DFT results

ordered ZrSe0.5S1.5 (space group #12), electrons as charge carriers by HSE06+SOC => Seebeck coefficient at 900 K and a carrier concentration of 1e+18 cm⁻³ -676 uV/K, Seebeck coefficient at 900 K and a carrier concentration of 1e+19 cm⁻³ -482 uV/K, Seebeck coefficient at 900 K and a carrier concentration of 1e+20 cm⁻³ -287 uV/K, Seebeck coefficient at 900 K and a carrier concentration of 1e+21 cm⁻³ -113 uV/K